With r²SCAN, we obtain for GdLaO2P2Pd2 [P4mm] an atomic volume of 17 Å3/atom.
With r2SCAN + spin-orbit coupling, we obtain for holes in the valence band of BaCdSb2 [I4/mmm] (remark: The undoped crystal's own electrons and holes change the coefficient by 10 μV/K or more up to 10²⁰ per cm³ at 300 K, up to 10²¹ at 600 K and up to 10²¹ at 900 K, and the second set's often at heavier doping and lower temperature too. Those values, of which some even have their sign reversed, hang on the overlap, and on giving electrons and holes the same relaxation time. r2SCAN can close a real gap) a Seebeck coefficient (1e+18 cm⁻³ doping, 300 K) of 0 uV/K.
With r²SCAN, we obtain for Ir3La2RuSi4 [P-4m2] a mean imaginary dielectric constant ε₂ due to interband transitions at wavelengths of 800 to 2500 nm of 31.
Calculations on the (110) surface of Po [Pm-3m] (ending in half a plane of Po over Po) with r2SCAN+rVV10 yield a surface energy of 0.4 J/m².
Calculations on C6H5O7PSSn2 [P-1] with r2SCAN+rVV10 shifted to the HSE06 gap yield a n∞ of 1.85, an optical permittivity ε_opt of 3.41, an index of refraction at 589 nm of 1.90, a double refraction at long wavelengths of 0.199, a birefringence (λ = 589 nm) of 0.231 and an Abbe number of 23.
Calculations on Co3Ge4 [C2/m] with r²SCAN yield a compression modulus of 131 GPa.
Calculations on BaO12Sc2Se4 [P-1] with r²SCAN yield a ΔHf of -2.0 eV per atom.
Calculations on Co3Fe2Mn [P4/mmm] ((110) in-plane biaxial strain of +1.2%) with r²SCAN yield an out-of-plane strain ε⊥ for the (110) orientation of -0.677 %.
With r²SCAN, we obtain for Ti4C [R-3m] a DOS(EF) of 0.83 per eV per atom.
With r²SCAN, we obtain for Ge4In6Tb11 [I4/mmm] a shortest Tb–Ge bond length of 2.82 Å, a shortest In–In bond length of 2.95 Å and a shortest Tb–In bond length of 3.09 Å.
Calculations on Mg4Ni [I4/m] with r²SCAN yield a Ni 3d orbital occupancy per atom of 9.2 and a DOS-weighted average of E − EF over occupied Ni 3d states of -1.64 eV.
With GGA-PBEsol, we obtain for AlAuZr [P-6m2] a direction-averaged resistivity scaling figure of merit (ρ0λ) of 13.77 10⁻¹⁶ Ω m², a bulk resistivity × MFP, basal plane of 16.66 10⁻¹⁶ Ω m², a ρλ along the c-axis of 10.22 10⁻¹⁶ Ω m², an isotropic Poisson ratio (VRH) of 0.284, a longitudinal wave speed cL in a polycrystal of 4.883 km s⁻¹ and a polycrystalline transverse sound velocity of 2.681 km s⁻¹.
With r2SCAN+rVV10, we obtain for BaZnSe2 [P42/m] a hole eff. mass (ab plane) of 0.66 mₑ and an effective hole mass along the crystallographic c axis of 1.3 mₑ.
Calculations on CrNi3Pt [C2/m] with r²SCAN yield a calculated E_gap with SO coupling of 0.00 eV.
Calculations on a (102)-oriented surface of BeTe2Zn [I-42d] with r2SCAN+rVV10 yield a surface energy of 0.5 J/m².
With r²SCAN, we obtain for Ta3B2S [P63/mmc] a shortest Ta–B bond length of 2.22 Å and a shortest Ta–S bond length of 2.61 Å.
With GGA-PBEsol, we obtain for a (110)-oriented surface of O3PbRb2 [Pnma] (7.9-Å-thick slab) a surface ionization potential of 4.3 eV.
With r2SCAN+rVV10 with HSE06 band edges, we obtain for chromium at the magnesium position in Cd4MgTe5 [R3m] a no-phonon line energy for hole trapping by the defect in charge state -1 of 1.33 eV, a structural relaxation energy after a defect of charge -1 captures a hole of 0.15 eV, a ⟨ħω⟩ (h⁺ capture, initial q = -1) of 20 meV, a lower bound on the Huang–Rhys factor S for hole capture in charge state -1 of 7.3, a classical hole capture barrier (q = -1) of 2.41 eV and a luminescence band maximum for radiative capture of a hole by the defect with charge -1 of 1.19 eV.
Calculations on As5HfSc4 [Immm] with r²SCAN yield a DOS-weighted average of E − EF over occupied As 4p states of -3.27 eV.
With r²SCAN, we obtain for K6InF12 [R-3] an energy above hull (E_hull) of 36 meV per atom, an E_coh of 3.46 eV per atom and a calculated density of 2.65 g/cm^3.
Calculations on PdPt4Se8 [R-3m] with HSE yield a calculated band gap Eg of 0.0 eV.
With r2SCAN+rVV10, we obtain for C8H10O8P2U [P21/c] (absolute temperature 300 K) a lattice thermal conductivity κL of 1.2 W m-1 K-1, an isotopically pure lattice thermal conductivity of 1.2 W m-1 K-1, a lattice thermal conductivity of a polycrystal with 100 nm grains of 1.1 W m-1 K-1, a thermal diffusivity due to phonons of 0.69 mm²/s, a volumetric heat capacity at constant volume of 1.72 MJ/(m³ K) and a heat-capacity-weighted anharmonic phonon linewidth as a percentage of frequency of 6.7.
Calculations on Ca4KSb3 [P4/mmm] with GGA-PBEsol (remark: without LO-TO splitting) yield a highest-frequency Γ mode without LO–TO splitting of 210 cm-1.
Calculations on rock-salt MgO(100)/rocksaline MgMoN2(10-10), fit 4 with r2SCAN+rVV10 yield a work per unit area to separate the interface into two free surfaces of 0.943 J/m², a d_min (film–substrate) of 2.22 Å and a dipole potential step across the interface of -1.69 eV.